Calculated properties

1. titanium tantalum nitride Ti3TaN2 (Cmcm), (1 0 0) facet: DFT (r2SCAN) surface energy γ 2.52 J/m^2